Calculated properties

We ran r2SCAN+U+rVV10 on Mn2(OH)2BrCl (space group P3m1) and found that its E_hull is 23 meV/atom and its ρ_calc is 3.84 g/cm3. When L12 PdCu3(311) surface (space group Pm-3m) (t_film = 4.4 Å) is calculated with r2SCAN, the mean nearest-neighbor separation is 2.462 Å, the film thickness (nucleus to nucleus) is 3.285 Å and the shortest interatomic distance is 2.432 Å. We ran PBEsol on MoWIr2Co4 (space group Amm2) (1/1 superlattice) and found that its electronic DOS in a window of about ±0.4 eV centered on the Fermi energy is 0.832 states/eV per atom, its spin polarization near E_F is 0.92 % and its largest single-site spin moment (m_max) is 0.480 μB. When RbCuPu2S4 (space group Cmcm) is calculated with r2SCAN, the CBM effective mass is 3.80 m_0. We ran r2SCAN on CuInGeS4 (space group I-4) and found that its per-axis rms displacement of Cu atoms from equilibrium at 298 K is 0.130 Å, its per-axis rms displacement of In atoms from equilibrium at 298 K is 0.107 Å, its per-axis rms displacement of Ge atoms from equilibrium at 298 K is 0.098 Å and its per-axis rms displacement of S atoms from equilibrium at 298 K is 0.107 Å. We ran r2SCAN+rVV10 on cesium tetrathiotungstate (space group P2_1/m) and found that its Cs 5p orbital occupancy per atom is 6.0, its VBM-referenced center of mass of the occupied Cs 5p partial DOS is -7.19 eV, its W 5d orbital occupancy per atom is 4.6, its S 3p orbital occupancy per atom is 4.7 and its VBM-referenced center of mass of the occupied S 3p partial DOS is -1.61 eV. We ran r2SCAN+rVV10 on amorphous As39Ge18Se15Te28 (remark: a learned potential made the glass; this method failed its lab check; its conductivities tend to be low) and found that its AF thermal conductivity at 100 K is 0.128 W/m·K, its AF thermal conductivity at 150 K is 0.135 W/m·K, its AF thermal conductivity at 200 K is 0.138 W/m·K, its AF thermal conductivity at 250 K is 0.139 W/m·K, its AF thermal conductivity at 400 K is 0.141 W/m·K and its AF thermal conductivity at 500 K is 0.141 W/m·K. We ran r2SCAN on ordered Ba0.8Sr0.2 (space group I4/m) (remark: elastically unstable) and found that its elastic stiffness constant C11 is 12.6 GPa, its elastic stiffness constant C12 is 7.4 GPa, its elastic stiffness constant C13 is 6.6 GPa, its elastic stiffness constant C33 is 13.8 GPa, its elastic stiffness constant C44 is 8.8 GPa and its elastic stiffness constant C66 is 6.5 GPa.